Simulation summary

1. LiInS₂ (R3̄m): LAK unit-cell volume (hexagonal axes) 232.8 Å³, number of atoms in the cell 12
2. BaLa₂Ag₂Sn₂ (R3̄m): r2SCAN meta-GGA unit-cell volume (hexagonal axes, Z = 3) 631.1 Å³
3. CaVF₅ (C2/c): DFT (PBE) unit-cell volume 418.9 Å³, number of formula units Z 4, volume per atom 14.96 Å³
4. ThPS (P4/nmm): r2SCAN meta-GGA unit-cell volume 129.7 Å³, number of atoms in the cell 6, volume per atom 21.62 Å³